{"compound": "NbZn2Ga", "space_group": "P4/mmm", "system": "-0.75% uniaxial strain along [100]", "method": "PET-OMat-S (machine-learned potential)", "wavenumber of the lowest-lying optical phonon at the Brillouin zone centre (negative if imaginary) [1/cm]": 138.8}
{"compound": "Co1 Mg3 Y3", "space_group": "Fd-3m", "method": "r2SCAN meta-GGA", "ratio of absorption cross-section to particle volume for a small sphere suspended in water at wavelengths of 400 to 700 nm [μm²/μm³]": 23, "ratio of absorption cross-section to particle volume for a small sphere suspended in water at wavelengths of 700 to 1350 nm [μm²/μm³]": 5.4}